Calculated properties

formula, symmetry, theory, remark, result
TlMnPaO₆, P312, r2SCAN, -, total magnetic moment 0.00 μB per formula unit
SnGeSe2, Pmc21, vdW-DF-cx, -, total magnetic moment 0.00 μB per formula unit
LiB₂C₅N, Amm2, r2SCAN, -, total spin moment 0.00 μB/formula unit
TiFe2Al, Fm-3m, r2SCAN, -, net moment 0.97 μB per formula unit
TlNi₃S₃, P6₃/m, r2SCAN, -, total magnetic moment per formula unit 0.00 μB
In15AlSb16, Cm, r2SCAN+rVV10, -, net moment 0.00 μB/formula unit
TaNbO₄, I4₁, r2SCAN, -, magnetic moment 0.00 μB per formula unit
Li₂ReBr₆, P3̄1m, MGGAC, not the ground state, magnetic moment 3.00 μB per formula unit
Tb₃Ni₆Ga₂, Im3̄m, r2SCAN, 4f moments left out, magnetic moment 0.00 μB per formula unit
TiIn₂AlO₆, R3, LDA, another spin order may be lower, net moment per formula unit 0.80 μB
Hf₁₂N₁₃, I4/m, r2SCAN, -, magnetic moment 0.00 μB/formula unit
ditungsten trinitride, Cm, r2SCAN, -, magnetic moment 0.00 μB per formula unit
Ti₃CrFe₄, Im3̄m, PBEsol, -, total spin moment per formula unit 1.93 μB
Fe₂TaAl, I4/mmm, r2SCAN, -, total spin moment per formula unit 0.00 μB
Mg₂CdO₃, P3̄m1, HSE06, -, total magnetic moment 0.00 μB per formula unit
CeY₂Nb₃O₁₂, C2/c, r2SCANh, the magnetic order is undecided, magnetic moment 1.00 μB/formula unit
Pd₄Ni, I4/mmm, HISS, -, net moment 2.50 μB/formula unit
Li(AsF₅)₁₅(BF₄), P3m1, rev-vdW-DF2, -, total spin moment 0.00 μB per formula unit
LaFe₂Pt₃, P6/mmm, r2SCAN, -, net magnetic moment 6.94 μB per formula unit
Ca₃ZnAl₄O₁₀, Pca2₁, r2SCAN, -, total magnetic moment per formula unit 0.00 μB
Fe₅B₂Ge, I4/mcm, PBE, -, net magnetic moment 9.0 μB/formula unit
SbOF2, P-1, HSE06+D3, -, total spin moment 0.00 μB/formula unit
Nb₂MoO₆, P4₂nm, r2SCAN, -, net magnetic moment per formula unit 0.00 μB
MoVSe₄, Pc, PBEsol, another spin order may be lower, total magnetic moment per formula unit 0.94 μB